hexagonal DyHS (P6₃/mmc) was studied in HSE06 (remark: 4f levels left out), where its calculated E_g (direct) equals 2.83 eV.
Within B3LYP, triclinic AgPd(IO₃)₃ (P-1) (on the r2SCAN structure) (remark: it relaxed far from the starting structure) is found to have a calculated E_g (direct) of 3.64 eV.